Computed values

formula	symmetry	functional	electronic band gap at the r2SCAN level without SOC [eV]	experiment
rhombohedral Ag2Cl6IrRb	No. 148	r²SCAN	2.48	-
cubic AsINa6O5	No. 216	r²SCAN	2.67	-
monoclinic CuP3Si2	No. 9	r²SCAN	0.52	-
triclinic C18H15BrF3NO	No. 1	r²SCAN	3.73	-
Fr2YAgI6	Fm-3m	r²SCAN	3.12	-
Li7TaO6	R3	r²SCAN	5.01	-
GeSi	C2/m	r²SCAN	1.11	Si0.5Ge0.5 (alloy, amorphous): optical gap = 1.43 eV (film, hydrogenated a-Si,Ge:H, about 50 at.% Ge, magnetron sputtered, Tauc plot)
triclinic Cl8H2NbTl	No. 2	r²SCAN	2.35	-
monoclinic BiO3Pd	No. 11	r²SCAN	0.64	-
tetragonal ordered Hg0.5Zn0.5Te	No. 122	r²SCAN	0.61	-
BaTiOF4	Pbcm	r²SCAN	3.93	-
PtTeCl2	P21/m	r²SCAN	1.62	-
monoclinic AgBiSe3Sr	No. 11	r²SCAN	1.22	-
elpasolite (dipotassium sodium aluminum hexafluoride)	-	r²SCAN	8.19	-
monoclinic Cu2HfSe3	No. 11	r²SCAN	0.58	-
orthorhombic Ba2CaN4W	No. 61	r²SCAN	2.79	-
monoclinic FrGaSe2	No. 15	r²SCAN	2.93	-
triclinic B2CaO8Si2	No. 2	r²SCAN	6.74	-
monoclinic C7H2BrCl2N	No. 14	r²SCAN	3.50	-
monoclinic ordered Ag3AuSe1.5S0.5	No. 5	r²SCAN	0.43	-
hexagonal AgCaSb	No. 186	r²SCAN	0.38	-
orthorhombic F3K2NbO2	No. 62	r²SCAN	3.67	-
rhombohedral InKO8Se2	No. 148	r²SCAN	3.69	-
orthorhombic sulfur tetrabromide (SBr4)	No. 40	r²SCAN	2.01	-